Calculated properties

V3Mn6ZnCd2 (Cmmm) | PBEsol (remark: doubtful) | energy of mixing ΔE_mix (reference states: VMn₂Zn and VMn₂Cd, both in space group P4/mmm): 23.40 meV/atom | VRH Poisson's ratio: 0.280 | aggregate compressional wave velocity V_P: 5.546 km s⁻¹ | isotropic aggregate V_S: 3.066 km s⁻¹ | Θ_D (elastic): 431.2 K